PBEsol gives TiMoNi4Ag2 (P-4m2) a volume of the conventional unit cell of 105.6 Å³, a number of formula units Z of 1 and a volume per atom of 13.20 Å³.

HSE06 predicts that As2 Na3 Sb1 Sr3 (P$\bar{6}$2m, #189) has a cell volume V (Z = 1) of 256.9 Å³ and a volume per atom of 28.54 Å³.

PET-MAD-S 1.6 (machine-learned potential) predicts that C5 Mo2 Nb1 V2 (I4/mmm, #139) has a volume of the conventional unit cell of 201.6 Å³ and a number of formula units Z of 2.

PBEsol gives hcp Ti a volume of the conventional unit cell of 33.39 Å³ and a number of atoms in the cell of 2.

SevenNet-l3i5 (machine-learned potential) predicts that Ge1 Mg1 Yb1 (Pnma, #62) has a volume of the unit cell (Z = 4) of 275.0 Å³.

r2SCAN gives Ca1 O4 W1 (P2$_{1}$/c, #14) a unit cell volume of 154.4 Å³ and a number of formula units Z of 2.

r2SCAN predicts that Ti2Nb6Pt (C2/m) has a volume of the unit cell (Z = 2) of 310.9 Å³.

vdW-DF-cx gives Cu1 I1 (P$\bar{3}$m1, #164) a conventional cell volume of 103.2 Å³ and a number of formula units Z of 2.

HSE06 predicts that Cu2 Ge1 Hg1 S2 Te2 (C2, #5) has a conventional cell volume of 387.3 Å³, a number of atoms in the cell of 16 and a volume per atom of 24.21 Å³.

r2SCAN predicts that Cl6 Cu1 Th1 (C2, #5) has a unit cell volume (16 atoms) of 483.8 Å³.

HISS predicts that Bi1 C4 Gd4 Sb1 (P4/mmm, #123) has a unit cell volume (Z = 1) of 205.9 Å³ and a volume per atom of 20.59 Å³.

PBEsol predicts that B4 Mn1 (Pnnm, #58) has a unit cell volume (10 atoms) of 71.06 Å³.